According to r2SCAN meta-GGA, rhombohedral TlBiTe2 (thallium bismuth telluride) (space group R3m, #160) has a unit-cell volume (hexagonal axes, Z = 3) of 434.4 Å³.
According to r2SCAN+U, rhombohedral K4NiF6 (space group R-3c, #167) has a volume of the unit cell (hexagonal axes) of 1076 Å³, a number of formula units Z of 6 and a volume per atom of 16.30 Å³.
According to r2SCAN+D4, orthorhombic Ti2N2IBr (space group Pmm2, #25) has a unit-cell volume of 118.4 Å³ and a number of formula units Z of 1.
At the DFT (PBEsol) level, Sc5Sb3 (space group P4/nmm) shows a unit cell volume of 367.2 Å³ and a number of formula units Z of 2.